Simulation summary

melt-quenched amorphous B0.648N0.352:H (12 at.% H, mass density 2.640 g cm⁻³) by r²SCAN+rVV10 (remark: a learned potential made the glass) → p 4.3 GPa